r2SCAN+U run on manganese metasilicate clinopyroxene, evaluated at temperature T = 300 K finished: median speed (heat carriers along the best direction) = 2.5 km/s, median lifetime (heat carriers along the best direction) = 3.1 ps
DFT-r2SCAN run on BiMg₂IrO₈ (Cmmm), evaluated at temperature T = 300 K finished: median speed (heat carriers along the best direction) = 3.1 km/s, median lifetime (heat carriers along the best direction) = 16 ps
DFT-r2SCAN run on Cs3VO(CO3)(O2)2 (Cm), at 300 K finished: median speed (heat carriers) = 1.6 km/s
DFT-r2SCAN run on Cs₂Al₂Sb₂O₇ (P-3m1), evaluated at temperature T = 300 K finished: median speed (heat carriers along the best direction) = 1.9 km/s, median lifetime (heat carriers along the best direction) = 11 ps